Cr2NbO6 (space group Pbcn) by r²SCAN+U → volume of the unit cell (36 atoms) 367.2 Å³